DFT results

Formula & Space group & Theory & Result \\
\hline
AgPdAl2 & Fm-3m & PBEsol & unit-cell volume 237.7 Å³; number of formula units Z 4; volume per atom 14.86 Å³ \\
orthorhombic SnCaO₃ & - & HSEsol & unit-cell volume 240.8 Å³; number of formula units Z 4 \\